Simulation summary

With r²SCAN+rVV10, we obtain for Mn(C4H4N2)2(SeCN)2 [C2/m] a field gradient Vzz (Mn) of -3.54 ×10²¹ V/m², a field gradient's asymmetry (Mn) of 0.25, a quadrupole coupling size (Mn) of 28.2 MHz, a highest NQR line (Mn) of 8.37 MHz, a field gradient Vzz (Se) of 54.4 ×10²¹ V/m² and a field gradient's asymmetry (Se) of 0.01.

Calculations on Ag4 Al6 Ca1 [P-6m2] with DFT (r2SCAN) yield a field gradient Vzz (Ca) of -1.22 ×10²¹ V/m², a field gradient's asymmetry (Ca) of 0.00, a quadrupole coupling size (Ca) of 1.21 MHz and a highest NQR line (Ca) of 0.258 MHz.